Simulation summary

Compound & Space group & Functional & Remark & Magnetic moment per formula unit [μB] \\
\hline
AcI$_{5}$Sr & No. 10 & r²SCAN+rVV10 & - & 0.00 \\
AuO$_{3}$V & No. 52 & r²SCAN+U & - & 0.00 \\
Al7ErFe5 & Imm2 & r2SCAN & 4f moments left out & 10.43 \\
AuBa$_{8}$Pd$_{3}$ & No. 166 & r²SCAN+rVV10 & - & 0.74 \\
LuCo7O12 & Immm & r2SCAN & another spin order may be lower & 2.0 \\
Cu$_{2}$Ga$_{2}$STe$_{3}$ & No. 5 & HSE06 & - & 0.00 \\
Al$_{2}$LaSi$_{2}$ & No. 164 & PBE & - & 0.00 \\
tungsten dioxydiiodide & No. 15 & r2SCAN & - & 0.00 \\
carbon monoxide & No. 62 & HSE06+D3 & - & 0.00 \\
AlNb$_{6}$Ti & No. 166 & PBEsol & - & 0.00 \\
CoFeGaRu & No. 216 & r2SCAN & - & 4.78 \\
Mn$_{3}$NbO$_{8}$ & No. 3 & HSE06 & the magnetic order is undecided & 2.00 \\
BrRhTe & No. 156 & PBE & - & 0.00 \\
CaSrTe$_{2}$ & No. 62 & PBE & - & 0.00 \\
L-antimony(III) oxyfluoride & No. 62 & r2SCAN & - & 0.00 \\
NiTc2O6 & P42/mnm & r²SCAN+U & the magnetic order is undecided & 2.00 \\